{"compound": "Cr1 Eu1 H1 O5", "space_group": "P2₁/c", "method": "r²SCAN", "electron effective mass [m_e]": 38.00}
{"compound": "H6 Mn1 O6 Sr2", "space_group": "P2₁/c", "method": "r2SCAN+U", "electron effective mass [m_e]": 0.44}